Computed values

silver tetrathioarsenate in Pmn21, (010) slab
functional: r²SCAN+rVV10
E_surf: 0.31 J/m^2

AlZr3N2 in P63/mmc, (10-10) slab
functional: DFT-r2SCAN
E_surf: 1.65 J/m^2

KLaAg6Sc3SbO12 in P312, (11-20) slab
functional: DFT-r2SCAN
E_surf: 0.70 J/m^2

Rb2NaIrBr6 in P-3m1, (10-10) surface, 6.4 Å film
functional: r²SCAN+SOC
E_surf: 0.11 J/m^2

Pt2TiO6 in Pbcn, (310) slab
functional: r²SCAN+U
E_surf: 1.35 J/m^2

ordered Ga0.75Al0.25N in Pmn21, (230) slab
functional: DFT-r2SCAN
E_surf: 2.06 J/m^2

hexagonal tungsten monocarbide, (11-20) slab
functional: DFT-PBEsol
E_surf: 4.17 J/m^2
measured: WC (P-6m2): mean surface energy = 2.8 J/m²

InCrF6 in R-3, (11-20) slab
functional: DFT-r2SCAN
E_surf: 0.99 J/m^2